Calculated properties

crystal	space group	functional	result
Mg(HSO4)2·H2O	P2/c	r2SCAN+D3	volume of the unit cell (Z = 2) 333.1 Å³
SnWO5	Pm	PET-OMat-S (machine-learned potential)	volume of the unit cell (7 atoms) 99.56 Å³
ZnBa4	I4/m	HSE12s	volume of the unit cell 529.7 Å³; number of formula units Z 2
Ta3WMn2	P4/mmm	r2SCAN+rVV10	volume of the unit cell 89.92 Å³; number of formula units Z 1; volume per atom 14.99 Å³
alpha-silver gallate	R-3m	HSEsol	volume of the unit cell (hexagonal axes, Z = 3) 139.9 Å³; volume per atom 11.66 Å³
Tl4(SeO3)(SeO4)	Cm	r2SCAN+rVV10	volume of the unit cell (Z = 2) 506.2 Å³
InSn2As	R3m	r2SCAN+rVV10	volume of the unit cell (hexagonal axes) 379.4 Å³; number of atoms in the cell 12
NbTa2HfC4	Cmmm	PBE	volume of the unit cell (16 atoms) 184.2 Å³